YCuSe2 (space group R3m) | DFT (r2SCAN) | total magnetic moment: 0.00 μB/formula unit
GaTa3N6 (space group Ia-3) | DFT (r2SCAN) | total magnetic moment: 0.00 μB/formula unit
Zr4SiN2 (space group Cmcm) | DFT (PBEsol) | total magnetic moment: 0.00 μB/formula unit
MnRh4 (space group I4/m) | DFT (r2SCAN) | total magnetic moment: 0.00 μB/formula unit
Ca4Cd2AsP3 (space group Cm) | DFT (r2SCAN) | total magnetic moment: 0.00 μB/formula unit
Fe5Pt3 (space group I-4m2) | DFT (PBEsol) (remark: another spin order may be lower) | total magnetic moment: 14.75 μB/formula unit
YMnSb2 (space group P4/nmm) | AM05 | total magnetic moment: 0.00 μB/formula unit
CuGeO3 (space group R3c) | r2SCAN+D3(BJ) (remark: another spin order may be lower) | total magnetic moment: 1.0 μB/formula unit
Ba3Ga2 (space group P6_3/m) | DFT (r2SCAN) | total magnetic moment: 0.00 μB/formula unit
NbMnTe4 (space group P2/m) | r2SCAN+rVV10 | total magnetic moment: 4.16 μB/formula unit
V15Al (space group Pm-3m) | DFT (r2SCAN) | total magnetic moment: 0.00 μB/formula unit
K4Cr4Te7Se (space group P3m1) | r2SCAN+rVV10 (remark: the magnetic order is undecided) | total magnetic moment: 0.00 μB/formula unit
Ca3WInAs5 (space group Pm) | DFT (r2SCAN) | total magnetic moment: 0.00 μB/formula unit
SmCo2RuB2 (space group Cmmm) | DFT (r2SCAN) (remark: 4f moments left out) | total magnetic moment: 0.00 μB/formula unit
Bi2CrInO6 (space group R3) | DFT (PBEsol) (remark: another spin order may be lower) | total magnetic moment: 3.0 μB/formula unit
Zr2InC (space group R-3m) | DFT (r2SCAN) | total magnetic moment: 0.00 μB/formula unit
CaLa2Ga (space group P4/mmm) | DFT (r2SCAN) | total magnetic moment: 0.00 μB/formula unit
LuHf2TaC4 (space group R-3m) | DFT (r2SCAN) (remark: the magnetic order is undecided) | total magnetic moment: 0.00 μB/formula unit
TiCo3Ni2 (space group Amm2) | DFT (PBEsol) (remark: another spin order may be lower) | total magnetic moment: 3.33 μB/formula unit
TiGe7O16 (space group P2/m) | DFT (r2SCAN) | total magnetic moment: 0.00 μB/formula unit
Gd2Pd6In (space group P-3m1) | SOGGA (remark: another spin order may be lower) | total magnetic moment: 14.18 μB/formula unit
Mg3WN4 (space group I4/mmm) | hybrid DFT (HSE06) | total magnetic moment: 0.00 μB/formula unit
cubic yttrium oxide | r2SCAN+rVV10 | total magnetic moment: 0.00 μB/formula unit
SmBiOS2 (space group P4/nmm) | r2SCAN+rVV10 (remark: 4f moments left out) | total magnetic moment: 0.00 μB/formula unit